Calculated properties

At the DFT (PBEsol) level, Au2In2SnSb [P-4m2] shows a volume of the conventional unit cell (Z = 1) of 146.1 Å³.

According to MS-B86bl, orthorhombic AsGeNi2Y [Fmm2] has a volume of the conventional unit cell (20 atoms) of 316.8 Å³.

At the r²SCAN+U level, monoclinic H2MnO7P2 [C2/c] shows a cell volume of 517.9 Å³, a number of atoms in the cell of 48 and a volume per atom of 10.79 Å³.

According to r2SCAN meta-GGA, orthorhombic Ge2PdPt3 [Pmc21] has a unit-cell volume (12 atoms) of 186.5 Å³.

At the DFT (PBEsol) level, K2NiF4-type Ca2O4Si [I4/mmm] shows a conventional cell volume of 147.8 Å³ and a number of formula units Z of 2.

At the PET-OMat-S (machine-learned potential) level, tetragonal Hf2RhZr [P4/mmm] shows a volume of the conventional unit cell (Z = 1) of 79.66 Å³ and a volume per atom of 19.91 Å³.

At the HSE06 hybrid DFT level, tetragonal InPd6Sb [I4/mmm] shows a unit cell volume (Z = 2) of 260.0 Å³.

At the DFT (PBEsol) level, BaAu2HfTe4 [I222] shows a volume of the unit cell (Z = 2) of 521.5 Å³.